Calculated properties

Bi₂NiPdO₆ (space group P2₁/c, No. 14) by HSE => magnitude of the largest Ni magnetic moment within atomic spheres 1.68 μB
SrLa(BO₃)₂ (space group C2/c, No. 15) by HSE => magnitude of the largest O magnetic moment within atomic spheres 0.17 μB
RbBiMn₂Cl₈ (space group P1̄, No. 2) by HSE => magnitude of the largest Mn magnetic moment within atomic spheres 4.41 μB
LiNiBO3 (space group P-1) by HSE => magnitude of the largest Ni magnetic moment within atomic spheres 1.70 μB